Simulation summary

Formula  Symmetry  Functional  Result
C₁₄H₂F₁₀N₂O₂  P2₁/c, No. 14  r²SCAN+rVV10  cell volume V 657.0 Å³; number of atoms in the cell 60
Nb₂Fe₃Sn₂  R3m, No. 160  HSE06  cell volume (hexagonal axes) 319.6 Å³; number of formula units Z 3
MgZn₂N₂  P-3m1, No. 164  r²SCAN  unit cell volume 54.50 Å³; number of atoms in the cell 5
Na₂Pt₃O₄  Immm, No. 71  MACE-MPA-0 (machine-learned potential)  volume of the unit cell (Z = 2) 230.2 Å³; volume per atom 12.79 Å³
IrPtZnGa  Pmmm, No. 47  r²SCAN  volume of the conventional unit cell (4 atoms) 56.08 Å³
Heusler MnRh₂Ge  Fm-3m, No. 225  CHGNet 0.3.0 (machine-learned potential)  unit cell volume (Z = 4) 226.1 Å³; volume per atom 14.13 Å³
Ba2N  R-3m  MACE-MPA-0 (machine-learned potential)  unit-cell volume (hexagonal axes) 322.9 Å³; number of atoms in the cell 9; volume per atom 35.88 Å³
HfMoSe2Te2  P-6m2  rev-vdW-DF2  unit cell volume 147.1 Å³; number of atoms in the cell 6
TiTcO₄  I4₁md, No. 109  r²SCAN  unit-cell volume 258.2 Å³; number of formula units Z 4; volume per atom 10.76 Å³
W₂CuGaAl₄  P4₂/mcm, No. 132  r²SCAN  unit cell volume (16 atoms) 229.3 Å³
Si4Ge3Sn  P3m1  PET-OMat-S (machine-learned potential)  volume of the unit cell 187.4 Å³; number of formula units Z 1; volume per atom 23.43 Å³
LaLuY2O6  Pm  SevenNet-l3i5 (machine-learned potential)  cell volume V 143.3 Å³; number of formula units Z 1
ZnInAsTe  R3m, No. 160  r²SCAN+rVV10  unit cell volume (hexagonal axes, 12 atoms) 338.2 Å³
Ba2ZrTiO6  P4mm  PBE  unit cell volume 142.1 Å³; number of atoms in the cell 10; volume per atom 14.21 Å³
c-hafnium dioxide  -  SevenNet-0 (machine-learned potential)  unit cell volume (Z = 4) 130.7 Å³; volume per atom 10.89 Å³
Ti3Fe3SiAs2  P-62m  r²SCAN  unit cell volume 122.9 Å³; number of atoms in the cell 9
Sr₂SnSe₃  P-3m1, No. 164  AM05  volume of the unit cell (6 atoms) 175.7 Å³
TiGaSi  Cmcm  r²SCAN  cell volume V 179.3 Å³; number of atoms in the cell 12
C₈H₁₂Cl₄N₄O₂V₂  P-1, No. 2  r²SCAN+D3(BJ)  unit cell volume (Z = 1) 411.6 Å³; volume per atom 12.86 Å³
Zr15N16  P-1  r²SCAN  unit-cell volume 382.5 Å³; number of atoms in the cell 31
CrNiSi  Pnma  r²SCAN  cell volume V 147.6 Å³; number of atoms in the cell 12
Ni₃Ag  Pm-3m, No. 221  PBEsol  conventional cell volume 47.68 Å³; number of atoms in the cell 4
AgCuI2  I-42d  r²SCAN  cell volume (Z = 4) 497.9 Å³; volume per atom 31.12 Å³
TiPt₃Si₃Ge  Pm, No. 6  PET-MAD-S 1.6 (machine-learned potential)  volume of the unit cell (8 atoms) 124.6 Å³